Simulation summary

| compound | space group | case | functional | calculated E_gap [eV] |
|---|---|---|---|---|
| Ba2CdAsP | Cmc2_1 | - | hybrid DFT (HSE06) | 1.3 |
| Y2LuAlS6 | R3 | on the lattice of Y2ScAlS6 | DD-r2SCANH | 3.6 |
| B3N2As | I-4m2 | - | hybrid DFT (HSE06) | 1.7 |
| Nb6NiPt | Pm-3 | - | HISS+SOC | 0.0 |